DFT results

Task: estimate the HSE06 result for a neutral Sc vacancy in ScPt$_{5}$Pd$_{2}$ (I4/mmm) (32-atom host supercell, chemical potentials taken from the elemental phases) (remark: doubtful: it includes the strain energy of another functional's geometry).
Answer: defect formation enthalpy ΔH$_{f}$ 5.71 eV